Calculated properties

Within DFT-LDA, rhombohedral Bi2Se3 [R-3m] is found to have a unit-cell volume (hexagonal axes) of 408.7 Å³ and a number of formula units Z of 3.

Be₅ZnO₆ (beryllium zinc oxide) [Cm, No. 8] was studied in GGA-PBE, where its unit cell volume (24 atoms) equals 187.7 Å³.

BaCl2 [P-62m] was studied in PBE+D3(BJ), where its unit cell volume (Z = 3) equals 259.1 Å³.

Fe3CoRh4 [Im-3m] was studied in r2SCAN meta-GGA, where its conventional cell volume equals 213.0 Å³ and its number of atoms in the cell equals 16.

InGa3N4 [Pm] was studied in GGA-PBE, where its unit cell volume equals 102.2 Å³ and its number of formula units Z equals 1.

Within r²SCAN+U, MnZrF₆ (manganese zirconium fluoride) [P6₃/mmc, No. 194] is found to have a unit cell volume (Z = 2) of 280.6 Å³.

Within GGA-PBEsol, YSc₂In₂N₅ (yttrium scandium indium nitride) [Cm, No. 8] is found to have a cell volume V (Z = 2) of 247.4 Å³.

Within GGA-PBE, Ni is found to have a volume of the unit cell of 43.58 Å³ and a number of atoms in the cell of 4.

LiSr₄GaAs₄ (lithium strontium gallium arsenide) [Cm, No. 8] was studied in PET-OMat-S (machine-learned potential), where its conventional cell volume (Z = 2) equals 567.1 Å³.

rhombohedral YOF [R-3m] was studied in SevenNet-0 (machine-learned potential), where its unit-cell volume (hexagonal axes) equals 243.5 Å³, its number of atoms in the cell equals 18 and its volume per atom equals 13.53 Å³.

Ca₂(O₂)F₂ [C2/m, No. 12] was studied in r²SCAN+rVV10, where its unit cell volume (Z = 2) equals 152.6 Å³ and its volume per atom equals 12.72 Å³.

Within PET-OMat-S (machine-learned potential), TaSi (tantalum silicide) [P6₃/mmc, No. 194] is found to have a unit-cell volume (4 atoms) of 83.88 Å³ and a volume per atom of 20.97 Å³.

TiVC₂ (titanium vanadium carbide) [R3̄m, No. 166] was studied in LAK, where its conventional cell volume (hexagonal axes) equals 116.2 Å³ and its number of formula units Z equals 3.

ordered Ga₁.₂₅Al₁.₇₅O₄ [P6₃/mmc, No. 194] was studied in r2SCAN meta-GGA, where its unit-cell volume (56 atoms) equals 599.8 Å³.

Within PET-OMat-S+D3(BJ) (machine-learned potential), InGaSe₂ (indium gallium selenide) [P3m1, No. 156] is found to have a volume of the unit cell of 321.9 Å³ and a number of formula units Z of 3.

Within r2SCAN meta-GGA, Sr3Ga2HfO8 [P-3m1] is found to have a cell volume V (Z = 1) of 200.5 Å³.